r2SCAN+rVV10 predicts that amorphous Ge41Sb25Se34 (remark: a learned potential made the glass) has a vibrational entropy at 300 K of 4.94 k_B per atom and a zero-point energy of 25.3 meV/atom.